Simulation summary

At the r2SCAN+U level, 6H-cesium manganese fluoride shows an average Bader volume per Cs atom of 31.1 Å³, an average Bader volume per Mn atom of 10.0 Å³ and an average Bader volume per F atom of 14.6 Å³.
At the DFT (r2SCAN) level, Ti3Ag3S8 in R-3m shows an average Bader volume per Ag atom of 19.9 Å³, an average Bader volume per Ti atom of 9.0 Å³ and an average Bader volume per S atom of 24.3 Å³.
According to r2SCAN+rVV10, HfY3Sb4 in P2/c has an average Bader volume per Y atom of 16.6 Å³, an average Bader volume per Hf atom of 16.7 Å³ and an average Bader volume per Sb atom of 39.1 Å³.
At the DFT (r2SCAN) level, AlSc2Y6 in P4_2/mnm shows an average Bader volume per Y atom of 25.4 Å³, an average Bader volume per Sc atom of 35.5 Å³ and an average Bader volume per Al atom of 42.1 Å³.
According to DFT (r2SCAN), AuPdF6 in P2_1/c has an average Bader volume per Pd atom of 10.7 Å³, an average Bader volume per Au atom of 18.1 Å³ and an average Bader volume per F atom of 13.8 Å³.
According to DFT (r2SCAN), PtRh3 in Pm-3m has an average Bader volume per Rh atom of 13.6 Å³ and an average Bader volume per Pt atom of 15.7 Å³.
At the DFT (r2SCAN) level, Mg3HgO4 in Pmn21 shows an average Bader volume per Mg atom of 5.1 Å³, an average Bader volume per Hg atom of 21.3 Å³ and an average Bader volume per O atom of 17.0 Å³.
At the DFT (r2SCAN) level, Zn4Sr2Ba in Immm shows an average Bader volume per Ba atom of 29.4 Å³, an average Bader volume per Sr atom of 25.1 Å³ and an average Bader volume per Zn atom of 32.8 Å³.
At the DFT (r2SCAN) level, Co5Ti4Zr in P4/mmm shows an average Bader volume per Zr atom of 14.2 Å³, an average Bader volume per Ti atom of 10.0 Å³ and an average Bader volume per Co atom of 17.1 Å³.
At the r2SCAN+rVV10 level, AgTlRbCl6 in C2 shows an average Bader volume per Rb atom of 28.9 Å³, an average Bader volume per Tl atom of 18.0 Å³, an average Bader volume per Ag atom of 17.0 Å³ and an average Bader volume per Cl atom of 33.1 Å³.
According to DFT (r2SCAN), Pd5CaSi2 in Immm has an average Bader volume per Ca atom of 13.8 Å³, an average Bader volume per Pd atom of 18.8 Å³ and an average Bader volume per Si atom of 12.4 Å³.
At the DFT (r2SCAN) level, Ga2Rh3Ba in P6/mmm shows an average Bader volume per Ba atom of 23.5 Å³, an average Bader volume per Rh atom of 19.9 Å³ and an average Bader volume per Ga atom of 13.3 Å³.
At the DFT (r2SCAN) level, Ag3OF in C2/m shows an average Bader volume per Ag atom of 17.4 Å³, an average Bader volume per O atom of 11.0 Å³ and an average Bader volume per F atom of 11.3 Å³.
According to DFT (r2SCAN), Ti2Ag in Cmcm has an average Bader volume per Ti atom of 15.1 Å³ and an average Bader volume per Ag atom of 21.3 Å³.
At the r2SCAN+rVV10 level, LiNa2Br3 in Immm shows an average Bader volume per Na atom of 9.2 Å³, an average Bader volume per Li atom of 4.2 Å³ and an average Bader volume per Br atom of 40.2 Å³.
According to DFT (r2SCAN), CrCoRuAl in F-43m has an average Bader volume per Cr atom of 9.9 Å³, an average Bader volume per Co atom of 14.1 Å³, an average Bader volume per Ru atom of 20.4 Å³ and an average Bader volume per Al atom of 5.4 Å³.
According to DFT (r2SCAN), ZnMgLa in P-6m2 has an average Bader volume per La atom of 27.4 Å³, an average Bader volume per Mg atom of 14.1 Å³ and an average Bader volume per Zn atom of 34.2 Å³.
At the DFT (r2SCAN) level, La2YAlC in P4/mmm shows an average Bader volume per La atom of 25.2 Å³, an average Bader volume per Y atom of 19.3 Å³, an average Bader volume per Al atom of 45.8 Å³ and an average Bader volume per C atom of 18.8 Å³.
According to DFT (r2SCAN), Zn4PdSr2Si3 in P-4m2 has an average Bader volume per Sr atom of 18.1 Å³, an average Bader volume per Pd atom of 21.6 Å³, an average Bader volume per Zn atom of 16.0 Å³ and an average Bader volume per Si atom of 22.9 Å³.
At the DFT (r2SCAN) level, natisite-type lithium titanium silicate shows an average Bader volume per Li atom of 3.1 Å³, an average Bader volume per Ti atom of 7.3 Å³, an average Bader volume per Si atom of 2.8 Å³ and an average Bader volume per O atom of 14.9 Å³.
At the DFT (r2SCAN) level, CaCuBN in P4/nmm shows an average Bader volume per Ca atom of 11.8 Å³, an average Bader volume per Cu atom of 13.1 Å³, an average Bader volume per B atom of 7.4 Å³ and an average Bader volume per N atom of 16.5 Å³.
According to DFT (r2SCAN), VZnGa in P4/nmm has an average Bader volume per V atom of 12.7 Å³, an average Bader volume per Zn atom of 14.8 Å³ and an average Bader volume per Ga atom of 16.5 Å³.
At the r2SCAN+rVV10 level, simple cubic bismuth in Pm-3m shows an average Bader volume per Bi atom of 34.0 Å³.
According to r2SCAN+rVV10, PuCaNa2Se4 in P2/m has an average Bader volume per Na atom of 9.6 Å³, an average Bader volume per Ca atom of 13.6 Å³, an average Bader volume per Pu atom of 20.0 Å³ and an average Bader volume per Se atom of 38.1 Å³.
At the DFT (r2SCAN) level, Ir2FeAl in P4/mmm shows an average Bader volume per Ir atom of 20.2 Å³, an average Bader volume per Fe atom of 9.1 Å³ and an average Bader volume per Al atom of 4.3 Å³.
According to DFT (r2SCAN), CaFe4Sn6 in Fmm2 has an average Bader volume per Ca atom of 14.6 Å³, an average Bader volume per Fe atom of 13.9 Å³ and an average Bader volume per Sn atom of 25.7 Å³.
At the r2SCAN+rVV10 level, Ba8As3PBr4 in R-3m shows an average Bader volume per Ba atom of 30.2 Å³, an average Bader volume per As atom of 46.9 Å³, an average Bader volume per P atom of 44.5 Å³ and an average Bader volume per Br atom of 44.3 Å³.
At the DFT (r2SCAN) level, MgNiAu2 in P4/mmm shows an average Bader volume per Mg atom of 5.2 Å³, an average Bader volume per Ni atom of 13.1 Å³ and an average Bader volume per Au atom of 21.3 Å³.
At the DFT (r2SCAN) level, BaSr4InAl5 in P-6m2 shows an average Bader volume per Ba atom of 31.7 Å³, an average Bader volume per Sr atom of 23.1 Å³, an average Bader volume per In atom of 60.0 Å³ and an average Bader volume per Al atom of 29.6 Å³.
According to DFT (r2SCAN), Ag2PtRhBa8 in P2/m has an average Bader volume per Ba atom of 44.3 Å³, an average Bader volume per Rh atom of 47.9 Å³, an average Bader volume per Pt atom of 49.7 Å³ and an average Bader volume per Ag atom of 55.5 Å³.
According to DFT (r2SCAN), MoZrHf in I4mm has an average Bader volume per Hf atom of 18.8 Å³, an average Bader volume per Zr atom of 17.6 Å³ and an average Bader volume per Mo atom of 24.1 Å³.
According to DFT (r2SCAN), MoSrBa2O6 in I4/m has an average Bader volume per Ba atom of 23.8 Å³, an average Bader volume per Sr atom of 15.3 Å³, an average Bader volume per Mo atom of 8.3 Å³ and an average Bader volume per O atom of 14.3 Å³.